First-principles data

Calculations on HfCo3Ga2 (space group Cmmm) with r2SCAN yield a volume of 13.1 Å³/atom.

With r2SCAN+rVV10, we obtain for Bi₂InTe₃ (space group #166) a volume of 35.4 Å³/atom.

Calculations on Hg₈Cd₇PdO₁₆ (space group #14) with HSE06 yield a volume of 16.5 Å³/atom.

With optB88-vdW, we obtain for IrNiCuAl₃ (space group #99) a volume of 13.1 Å³/atom.

Calculations on C₁₆H₁₂CdCl₂N₄O₂ (space group #15) with r2SCAN+rVV10 yield a volume of 10.6 Å³/atom.

Calculations on Al₄Si₂SeS (space group #82) with HSE06 yield a volume of 22.5 Å³/atom.

With PBEsol, we obtain for Ga₄NP₂As (space group #8) a volume of 18.1 Å³/atom.

With r2SCAN+rVV10, we obtain for TlAgB₂Cl₈ (space group #148) a volume of 22.4 Å³/atom.